Computed values

Q: What does DFT-r2SCAN give for FePt5V4 [No. 123]?
A: The elastic constant (C11) is 537 GPa, the elastic constant (C12) is 77.0 GPa, the elastic constant (C13) is 157 GPa, the elastic constant (C33) is 421 GPa, the elastic constant (C44) is 150 GPa and the elastic constant (C66) is 72.8 GPa.

Q: What does r2SCAN+rVV10 give for the Ho2Te3 (102) surface [No. 70]?
A: The surface energy is 0.63 J/m2.

Q: What does DFT-r2SCAN give for the (103) surface of La2ZnO4 [I4/mmm]?
A: The surface ionization energy is 4.76 eV.

Task: estimate the r2SCAN+rVV10 with HSE06 band edges result for the Bi self-interstitial in Bi2Ca2Se5 [No. 164] (remark: further charges may be stable).
Answer: transition level above valence band (+3/-1) 1.38 eV and transition level below conduction band (+3/-1) 0.06 eV

Task: estimate the r2SCAN+U result for NiSnF4 [P-1].
Answer: largest spin moment within a sphere 1.75 μB

Task: estimate the DFT-r2SCAN result for Mo2Rh9Zn [P4/mmm].
Answer: volume 13.9 Å³/atom

Task: estimate the DFT-r2SCAN result for Sc3ZnGa [Cmcm].
Answer: elastic constant (C11) 153 GPa, elastic constant (C12) 61.5 GPa, elastic constant (C13) 16.0 GPa, elastic constant (C22) 104 GPa, elastic constant (C23) 61.1 GPa and elastic constant (C33) 153 GPa

Q: What does r2SCAN+rVV10 with HSE06 band edges give for the InS(101) (Pnnm)/ZnGa2O4(111) (Fd-3m) interface?
A: The valence offset (film less substrate) is 1.97 eV and the conduction offset (film less substrate) is -0.559 eV.

Experiment gives As (orthorhombic, Cmce) a band gap of 0.3 eV (approximate, electrical gap, conductivity vs temperature).
Task: estimate the B3LYP result for gray As [No. 166] (remark: it relaxed far from the starting structure).
Answer: calculated least direct gap 2.83 eV

Q: What does DFT-r2SCAN give for CuMgO2 [No. 65]?
A: The magnetic moment is 0.00 μB/atom.

Q: What does DFT-PBEsol give for MnSiZn [No. 129] (remark: not the ground state)?
A: The lowest optical phonon at the zone centre (negative if imaginary) is 114.2 cm⁻¹.

Task: estimate the DFT-r2SCAN result for L12 Ni3Fe [Pm-3m] (+2.4% biaxial strain in the (001) plane).
Answer: density 8.700 g/cm³, mean distance to the nearest neighbour 2.482 Å, shortest distance from Ni to its first shell of neighbours 2.482 Å, longest distance from Ni to its first shell of neighbours 2.544 Å and strain normal to the (001) plane -2.705 %

Task: estimate the r2SCAN+rVV10 with HSE06 band edges result for Os(0001) on top of ilmenite-structured MgTiO3(10−14).
Answer: electron barrier 1.38 eV

Task: estimate the DFT-r2SCAN result for GaRh4Si3 [No. 146].
Answer: absorption of a small sphere in water (400 to 700 nm) 9.2 μm²/μm³ and absorption of a small sphere in water (700 to 1350 nm) 5.9 μm²/μm³

Q: What does DFT-r2SCAN give for Ca6NZn16 [No. 229]?
A: The interband ε2 (3 eV) is 9.8 and the interband ε2 (5 eV) is 4.5.

Task: estimate the DFT-PBEsol result for O5TiW [No. 38] (remark: without LO-TO splitting).
Answer: highest zone-center phonon 846 cm-1

Q: What does DFT-r2SCAN give for AlPdSc2 [No. 123]?
A: The density is 4.99 g/cm³, the energy above competing phases is 19 meV/atom, the cohesive energy is 4.63 eV/atom and the states at Fermi level is 0.40 per eV per atom.

Task: estimate the TASK result for Cr2SiSn3 [No. 5] (remark: not the ground state).
Answer: magnetic moment 1.11 μB/atom

Q: What does DFT-r2SCAN give for Cu2Sb2Y [No. 63]?
A: The volume is 20.6 Å³/atom.

Q: What does DFT-r2SCAN give for the neutral Sn vacancy in Ba2O6SnZr [No. 225] (Sn-rich conditions)?
A: The formation energy is 10.86 eV.

Task: estimate the r2SCAN with HSE06 band edges result for a Na-on-Mg antisite in MgNa2O12Si5 clinopyroxene (at the defect's most favorable μ limit) (remark: further charges may be stable).
Answer: formation energy with Fermi level at valence band top (charge 0) 2.44 eV and formation energy with Fermi level at valence band top (charge -1) 3.79 eV

Q: What does PET-OMAD-S (machine-learned potential) give for Nb4O15Sr5 [No. 164]?
A: The bulk modulus is 124 GPa.

Q: What does DFT-r2SCAN give for LiLuSe2 [No. 166]?
A: The nearest neighbours (Lu–Se) is 2.80 Å and the nearest neighbours (Li–Se) is 2.82 Å.

Task: estimate the Boltzmann equation in r2SCAN result for BaO5PtSm2 [No. 127] (temperature: 300).
Answer: mean lattice thermal conductivity in r2SCAN at 300 K 3.16 W/(m K), lattice thermal conductivity in its worst direction at 300 K by the Boltzmann equation in r2SCAN 2.90 W/(m K), ratio of the best direction's lattice thermal conductivity to the worst's at 300 K by the Boltzmann equation in r2SCAN 1.27, mean width of the phonons, as a share of their frequency, in r2SCAN at 300 K 2.9 % and share of the lattice thermal conductivity that is tunnelling between modes at 300 K by the Boltzmann equation in r2SCAN 14.00 %